We ran vdW-DF3-opt1 on rhombohedral graphite (C) (R-3m) and found that its unit cell volume (hexagonal axes) is 52.07 Å³, its number of atoms in the cell is 6 and its volume per atom is 8.679 Å³.

We ran vdW-DF3-opt2 on BaSi2 (P4332) and found that its unit cell volume is 303.8 Å³, its number of formula units Z is 4 and its volume per atom is 25.32 Å³.

We ran DFT-PBEsol on NiAuCuIn (P4222) and found that its unit cell volume (Z = 4) is 232.5 Å³ and its volume per atom is 14.53 Å³.

When cubic SrAg₅ (F-43m) is calculated with PBEsol+D3, the unit cell volume is 469.9 Å³, the number of formula units Z is 4 and the volume per atom is 19.58 Å³.

When monoclinic Mo₂SiTeSe₃S₂ (P2₁/c) is calculated with DFT-r2SCAN, the unit cell volume is 940.3 Å³ and the number of formula units Z is 4.

We ran DFT-r2SCAN on FeRhSb (F-43m) and found that its unit cell volume is 220.8 Å³ and its number of formula units Z is 4.

We ran DFT-r2SCAN on tetragonal Hf₃TaPd₂ (P4mm) and found that its unit cell volume is 112.9 Å³, its number of formula units Z is 1 and its volume per atom is 18.82 Å³.

When monoclinic K₂NaPaO₄ (P2/m) is calculated with DFT-r2SCAN, the unit cell volume is 131.2 Å³ and the number of formula units Z is 1.

We ran PET-OMat-S (machine-learned potential) on trigonal Cd₇ZnS₈ (P3m1) and found that its unit cell volume is 406.8 Å³ and its number of atoms in the cell is 16.

When orthorhombic CuScO₂ (Pna2₁) is calculated with DFT-r2SCAN, the unit cell volume (Z = 4) is 184.1 Å³ and the volume per atom is 11.51 Å³.

We ran r2SCAN+U on rhombohedral Ni₂O₃ (R-3) and found that its unit cell volume (hexagonal axes, Z = 6) is 272.7 Å³ and its volume per atom is 9.090 Å³.

We ran Stillinger-Weber (force field) on trigonal Cd₂HgS₃ (P3m1) and found that its unit cell volume is 149.6 Å³, its number of formula units Z is 1 and its volume per atom is 24.93 Å³.

When hexagonal KPbAs (P6₃/mmc) is calculated with DFT-PBEsol, the unit cell volume (6 atoms) is 203.3 Å³.

We ran DFT-PBEsol on cubic TaIr₂ (Fd-3m) and found that its unit cell volume is 376.2 Å³ and its number of formula units Z is 8.

We ran MACE-MPA-0 (machine-learned potential) on trigonal CaNi₂AgZn₂ (P-3m1) and found that its unit cell volume (6 atoms) is 102.7 Å³.

We ran DFT-r2SCAN on CsAg2YCl6 (R-3) and found that its unit cell volume (hexagonal axes, Z = 3) is 1006 Å³ and its volume per atom is 33.54 Å³.